Simulation summary

Compound	Space group	Theory	Film's extinction coefficient k at 365 nm	Film's refractive index n at 365 nm
CrZn$_3$N$_4$	Pmn2$_1$, no. 31	r²SCAN with the gap of HSE06, with independent particles	1.56	3.02
HfAs	Cmcm, no. 63	r²SCAN, with independent particles	2.23	3.09